Calculated properties

Within DFT (r2SCAN), ScFe (P6/mmm) is found to have a unit cell volume of 110.1 Å³ and a number of formula units Z of 3.
Within DFT (r2SCAN), SrPtAl₃ (I4mm) is found to have a cell volume of 207.7 Å³, a number of formula units Z of 2 and a volume per atom of 20.77 Å³.
FeCo₉Pt₂ (P3m1) was studied in MACE-MPA-0 (machine-learned potential), where its unit-cell volume (Z = 1) equals 145.5 Å³ and its volume per atom equals 12.13 Å³.
VSnSe₂Te₂ (P2/m) was studied in HSE06+D3(BJ) (remark: not the ground state; doubtful), where its cell volume V (6 atoms) equals 148.1 Å³.
CdZnO₂ (I4̄2d) was studied in MACE-MPA-0 (machine-learned potential), where its conventional cell volume (16 atoms) equals 231.8 Å³.
MgPd₂Zn (Fm3̄m) was studied in DFT-PBEsol, where its cell volume (16 atoms) equals 231.6 Å³.
LuCo₄P₂ (P4₂/mnm) was studied in SevenNet-l3i5 (machine-learned potential), where its volume of the conventional unit cell (Z = 2) equals 173.3 Å³ and its volume per atom equals 12.38 Å³.
B₁₈H₁₆S₂ (P2₁/c) was studied in DFT (r2SCAN), where its volume of the conventional unit cell (72 atoms) equals 815.8 Å³ and its volume per atom equals 11.33 Å³.
Pd₂AuAl (P4/mmm) was studied in DFT (r2SCAN), where its volume of the unit cell equals 60.48 Å³ and its number of formula units Z equals 1.
Within PET-OMAD-S (machine-learned potential), CdSiCS (P3m1) is found to have a unit cell volume of 61.67 Å³, a number of formula units Z of 1 and a volume per atom of 15.42 Å³.
Within DFT-PBE, Sn2PbMg3Se6 (C2/m) is found to have a unit cell volume (Z = 2) of 597.4 Å³.
CaLa4CeNb6O24 (P-1) was studied in DFT (r2SCAN), where its conventional cell volume (72 atoms) equals 979.2 Å³ and its volume per atom equals 13.60 Å³.